First-principles data

At the PBEsol level, HfSiO4 in I41/a (on the lattice of TiSiO4) shows a static dielectric constant ε0 of 14.4. Experiment gives unstrained HfSiO4 (amorphous) a static permittivity of 15.
According to r2SCAN, NaAlSe2 in I4/mcm, No. 140 has a static dielectric constant ε0 of 12.6.
According to r2SCAN+D3(BJ), BaYF5 in P4/mmm, No. 123 (-2.25% biaxial strain in the (001) plane, other dimensions held) has a static dielectric constant ε0 of 9.8.
According to r2SCAN, delafossite CuTaN2 has a static dielectric constant ε0 of 138.0.
At the SOGGA level, RbMgAuSe2 in Cmme shows a static dielectric constant ε0 of 11.8.
According to PBEsol, Li2Po in Fm-3m, No. 225 has a static dielectric constant ε0 of 9.3.
At the PBEsol level, CaMgTl2Cl6 in R-3, No. 148 shows a static dielectric constant ε0 of 16.6.
At the r2SCAN level, LaCoH6 in R-3m, No. 166 (-1.5% biaxial strain in the (0001) plane) shows a static dielectric constant ε0 of 23.4.
At the PBEsol+U level, InRh5S8 in F-43m shows a static dielectric constant ε0 of 17.1.
According to r2SCAN, Sr4SSe3 in Cmmm (on the lattice of Ba4SSe3) has a static dielectric constant ε0 of 18.8.
At the r2SCAN level, BaCdPH in P63mc shows a static dielectric constant ε0 of 13.6.
At the r2SCAN level, ZnMoO4 in C2/m, No. 12 shows a static dielectric constant ε0 of 9.7. Experiment gives ZnMoO4 (P-1) a static permittivity of 8.67 (ceramic, microwave frequency).
According to PBEsol, CsH2As in C2, No. 5 has a static dielectric constant ε0 of 9.7.
According to r2SCAN, half-Heusler ZrRhBi (-1% biaxial strain in the (001) plane) has a static dielectric constant ε0 of 23.8.
According to r2SCAN+U and HSE06, CaNiP2O7 in P-1, No. 2 has a static dielectric constant ε0 of 8.0.
At the PBEsol level, Mg4ZnHgO6 in C2/m, No. 12 shows a static dielectric constant ε0 of 23.7.
According to PBEsol, scheelite-type CaMoO4 in I41/a, No. 88 (-2% biaxial strain in the (001) plane) has a static dielectric constant ε0 of 11.8. In experiments on unstrained CaMoO4 (I41/a), the static permittivity is 9.5 (ceramic, microwave, sintered with Y2O3-Li2O aid at 775 C).
At the r2SCAN, with PBEsol+U's ε∞ level, Sc3VO6 in R-3, No. 148 shows a static dielectric constant ε0 of 14.9.
According to r2SCAN and r2SCAN+rVV10, Sn(BF4)F in Cc has a static dielectric constant ε0 of 11.0.
According to r2SCAN+U+rVV10 and HSE06, C10H6CuN4NiS4 in P42/mmc has a static dielectric constant ε0 of 4.2.
At the r2SCAN level, Cs2Cd(SeO3)2 in R-3m, No. 166 shows a static dielectric constant ε0 of 7.7.
At the r2SCAN+U and HSE06 level, Mn2SnF8 in C2/m, No. 12 shows a static dielectric constant ε0 of 10.3.
At the PBEsol level, NaAsS2 in Pm (remark: doubtful) shows a static dielectric constant ε0 of 23.1.
According to r2SCAN+D4, Mg2Zn2STe3 in Pmm2 has a static dielectric constant ε0 of 8.9.
At the r2SCAN level, CaLa2SnO6 in R-3, No. 148 shows a static dielectric constant ε0 of 28.4.
According to r2SCAN+U, with HSE06's ε∞, Ca2Mn(OH)6 in P21/c, No. 14 has a static dielectric constant ε0 of 12.4.
According to r2SCAN, Rb3V5O14 in P31m has a static dielectric constant ε0 of 17.4.
At the PBEsol+U level, CaRuO3 in P6322, No. 182 shows a static dielectric constant ε0 of 14.2.
According to PBEsol, GaAl2As3 in Pmn21, No. 31 (remark: doubtful) has a static dielectric constant ε0 of 12.7.
At the r2SCAN level, CaCd2Cl6 in P-31m, No. 162 shows a static dielectric constant ε0 of 8.2.
At the r2SCAN+U and HSE06 level, AgFeV2O7 in P-1, No. 2 shows a static dielectric constant ε0 of 14.8.
At the r2SCAN level, NaSrInF6 in P312 shows a static dielectric constant ε0 of 6.4.